DFT results

[r²SCAN] Rb₂SbSeCl₅ (I4mm): computed band gap = 0.25 eV
[HSE06] K₂PbCoO₄ (I4̄): computed band gap = 1.13 eV
[HSE06+D3] LaFBrI (R3m): computed band gap = 4.09 eV
[HSE06] RbLi₂Mg₂F₇ (I4/mmm): computed band gap = 9.72 eV
[MGGAC] O1-nickel dioxide, -1.6% uniaxial strain along [1-100]: computed band gap = 1.74 eV
[B3LYP] CsMgI₃ (cesium magnesium iodide) (P6₃/mmc): computed band gap = 4.75 eV; vs observed: band gap = 4.8 eV (CsNiCl3 type, approximate value)
[r²SCAN] Sc6AsS4 (Cmcm): computed band gap = 0.00 eV
[LDA] Mo₂SSe₃ (P3m1), -3% biaxial strain in the (0001) plane: computed band gap = 0.84 eV
[HSE06] Ge₅Si₂ (R3m), at 6 GPa: computed band gap = 0.92 eV
[r²SCAN] CaSc₇O₄ (R3m): computed band gap = 0.00 eV
[HSE06] KNa₂OsO₅ (Immm): computed band gap = 0.00 eV
[HSE06] Rb2Zn2ZrSeS4 (Cmcm): computed band gap = 0.94 eV
[M08-HX] MgO (P3m1), on the lattice of ZnO: computed band gap = 8.16 eV; vs observed: unstrained MgO (rock-salt, Fm-3m): band gap = 7.8 eV (approximate)
[HSE06] InBi (indium bismuthide) (P6₃mc): computed band gap = 0.00 eV
[HSE12s] Mg₄Ag₃Ge (R3̄m): computed band gap = 0.00 eV
[HSE06] kesterite-type CZTSe: computed band gap = 0.80 eV; vs observed: band gap = 1.05 eV (kesterite, direct, at zone centre, diffuse reflectance and transmission)